Simulation summary

Na2MgCl4 (Pbam), (010) surface, ending in Na over Cl, from the bulk band edges by r²SCAN -> surface electron affinity 1.93 eV
FrDyTe₄ (P4/nbm, #125) by r²SCAN+rVV10 (remark: 4f levels left out) -> theoretical least direct gap 0.94 eV, theoretical band gap with spin-orbit coupling 0.29 eV, theoretical least direct gap with spin-orbit coupling 0.88 eV
CaZn2As2 (P-3m1), electrons by HSE06 with spin–orbit coupling -> highest power factor over relaxation time (300 K) 21 ×10¹⁰ W/(m K² s), highest power factor over relaxation time (600 K) 55 ×10¹⁰ W/(m K² s), highest power factor over relaxation time (900 K) 90 ×10¹⁰ W/(m K² s)
Nb₂RuAu (P4/mmm, #123) by r²SCAN -> field gradient's asymmetry (Ru) 0.00